1. Fe3 Ni2 O24 P6 Ti1 [R3, no. 146]: HSE06 hybrid DFT highest Fe on-site moment magnitude within atom-centered spheres 4.03 Bohr magnetons, highest Ni on-site moment magnitude within atom-centered spheres 1.77 Bohr magnetons
2. Na2Ag3Cl8 [C2/m]: HSE06 hybrid DFT highest Ag on-site moment magnitude within atom-centered spheres 0.43 Bohr magnetons, highest Cl on-site moment magnitude within atom-centered spheres 0.24 Bohr magnetons
3. Cr1 F6 Hg3 Se2 [P-3m1, no. 164]: HSE06 hybrid DFT highest Cr on-site moment magnitude within atom-centered spheres 1.64 Bohr magnetons
4. Mn2CrF6 [P42/mnm]: HSE06 hybrid DFT highest Mn on-site moment magnitude within atom-centered spheres 4.23 Bohr magnetons, highest Cr on-site moment magnitude within atom-centered spheres 3.17 Bohr magnetons
5. Ca1 Mn1 O7 P2 [P-1, no. 2]: HSE06 hybrid DFT highest Mn on-site moment magnitude within atom-centered spheres 4.31 Bohr magnetons
6. TlCu2SnCl8 (thallium copper tin chloride) [P-1, no. 2]: HSE06 hybrid DFT highest Cu on-site moment magnitude within atom-centered spheres 0.35 Bohr magnetons
7. Fe1 H10 O16 P4 [P-1, no. 2]: HSE06 hybrid DFT highest Fe on-site moment magnitude within atom-centered spheres 3.49 Bohr magnetons
8. Ca1 Mn1 O8 Se2 [I-4m2, no. 119]: HSE06 hybrid DFT highest Mn on-site moment magnitude within atom-centered spheres 4.45 Bohr magnetons
9. K3Cu2Cl9 [P-3m1]: HSE06 hybrid DFT highest Cu on-site moment magnitude within atom-centered spheres 0.77 Bohr magnetons, highest Cl on-site moment magnitude within atom-centered spheres 0.21 Bohr magnetons
10. Ba2CaF8 (barium calcium fluoride) [C2/m, no. 12]: HSE06 hybrid DFT highest F on-site moment magnitude within atom-centered spheres 0.42 Bohr magnetons
11. Br4 Cl2 Mn1 Tl2 [I4/mmm, no. 139]: HSE06 hybrid DFT highest Mn on-site moment magnitude within atom-centered spheres 3.32 Bohr magnetons
12. Al3 Ca6 N18 Si8 [P1, no. 1]: HSE06 hybrid DFT highest N on-site moment magnitude within atom-centered spheres 0.46 Bohr magnetons
13. RbPtO2 (rubidium platinum oxide) [Cmcm, no. 63]: HSE06 hybrid DFT highest Pt on-site moment magnitude within atom-centered spheres 0.33 Bohr magnetons, highest O on-site moment magnitude within atom-centered spheres 0.24 Bohr magnetons
14. Ge1 Li1 Ni1 O4 [Imma, no. 74]: HSE06 hybrid DFT highest Ni on-site moment magnitude within atom-centered spheres 0.88 Bohr magnetons
15. Rb3MoF8 (rubidium molybdenum fluoride) [Cmc21, no. 36]: HSE06 hybrid DFT highest Mo on-site moment magnitude within atom-centered spheres 0.56 Bohr magnetons
16. CaMg30MnO32 (calcium magnesium manganese oxide) [P4/mmm, no. 123]: HSE06 hybrid DFT highest Mn on-site moment magnitude within atom-centered spheres 4.21 Bohr magnetons
17. LaBi3Ni4O12 [P1]: HSE06 hybrid DFT highest Ni on-site moment magnitude within atom-centered spheres 1.69 Bohr magnetons
18. Mg14FeAlO16 (magnesium iron aluminum oxide) [Pmmm, no. 47]: HSE06 hybrid DFT highest Fe on-site moment magnitude within atom-centered spheres 2.62 Bohr magnetons
19. ZrV2O6 (zirconium vanadium oxide) [Cm, no. 8]: HSE06 hybrid DFT highest V on-site moment magnitude within atom-centered spheres 0.76 Bohr magnetons
20. Li2MnBr5 (lithium manganese bromide) [Cm, no. 8]: HSE06 hybrid DFT highest Mn on-site moment magnitude within atom-centered spheres 3.93 Bohr magnetons
21. K2U3TaO12 (potassium uranium tantalum oxide) [C2/m, no. 12]: HSE06 hybrid DFT highest U on-site moment magnitude within atom-centered spheres 0.87 Bohr magnetons
22. Sr2NiRhO5 [Cc]: HSE06 hybrid DFT highest Ni on-site moment magnitude within atom-centered spheres 1.70 Bohr magnetons, highest Rh on-site moment magnitude within atom-centered spheres 0.45 Bohr magnetons, highest O on-site moment magnitude within atom-centered spheres 0.24 Bohr magnetons
23. Ti6VO12 [P-1]: HSE06 hybrid DFT highest V on-site moment magnitude within atom-centered spheres 1.51 Bohr magnetons, highest Ti on-site moment magnitude within atom-centered spheres 0.69 Bohr magnetons
24. RbNiRhF6 (rubidium nickel rhodium fluoride) [P312, no. 149]: HSE06 hybrid DFT highest Ni on-site moment magnitude within atom-centered spheres 1.76 Bohr magnetons
25. GaCrF5 (gallium chromium fluoride) [Immm, no. 71]: HSE06 hybrid DFT highest Cr on-site moment magnitude within atom-centered spheres 3.12 Bohr magnetons
26. Ir1 Ni1 O6 Te1 [P-31c, no. 163]: HSE06 hybrid DFT highest Ni on-site moment magnitude within atom-centered spheres 1.75 Bohr magnetons, highest Ir on-site moment magnitude within atom-centered spheres 0.51 Bohr magnetons
27. Sr2PbMnBr8 (strontium lead manganese bromide) [P2/m, no. 10]: HSE06 hybrid DFT highest Mn on-site moment magnitude within atom-centered spheres 4.59 Bohr magnetons
28. Cl6 Cr1 Ge1 Tl1 [P312, no. 149]: HSE06 hybrid DFT highest Cr on-site moment magnitude within atom-centered spheres 2.76 Bohr magnetons
29. Ca1 Mn2 O4 Sb1 [C2/c, no. 15]: HSE06 hybrid DFT highest Mn on-site moment magnitude within atom-centered spheres 4.14 Bohr magnetons
30. F8 Fr3 Po1 [I-42m, no. 121]: HSE06 hybrid DFT highest Po on-site moment magnitude within atom-centered spheres 0.14 Bohr magnetons, highest F on-site moment magnitude within atom-centered spheres 0.10 Bohr magnetons
31. C12H14Br2CuN2 [P21/c, no. 14]: HSE06 hybrid DFT highest Cu on-site moment magnitude within atom-centered spheres 0.64 Bohr magnetons
32. Li2 Ni1 O4 Si1 [Pc, no. 7]: HSE06 hybrid DFT highest Ni on-site moment magnitude within atom-centered spheres 1.68 Bohr magnetons